DFT results

crystal & symmetry & theory & result \\
\hline
In₂AsSb & #122 & DFT-LDA & volume of the unit cell 492.1 Å³; number of formula units Z 4 \\
ZnHgCdTe₃ & #5 & r2SCAN meta-GGA & volume of the unit cell (Z = 2) 395.9 Å³ \\
MnNi₂TeO₆ & #146 & r2SCAN meta-GGA & volume of the unit cell (hexagonal axes, 30 atoms) 323.1 Å³ \\
CdBa₂O₃ & #62 & MACE-MPA-0 (machine-learned potential) & volume of the unit cell (Z = 4) 456.2 Å³; volume per atom 19.01 Å³ \\
AlGeO₃ & #162 & r2SCAN meta-GGA & volume of the unit cell 116.5 Å³; number of formula units Z 2 \\
D03 AlFe₃ & - & MEAM (force field) & volume of the unit cell 190.9 Å³; number of formula units Z 4; volume per atom 11.93 Å³ \\
MoWN₂ & #25 & r2SCAN meta-GGA & volume of the unit cell 40.79 Å³; number of formula units Z 1 \\
PdCuIr₂ & #22 & DFT-LDA & volume of the unit cell 210.6 Å³; number of formula units Z 4 \\